Simulation summary

Rb2MoO4 [#12] by DFT-r2SCAN → unit cell volume (Z = 4) 567.0 Å³
BaAg2SnTe3Se [#1] by r2SCAN+rVV10 → unit cell volume 256.7 Å³, number of formula units Z 1, volume per atom 32.09 Å³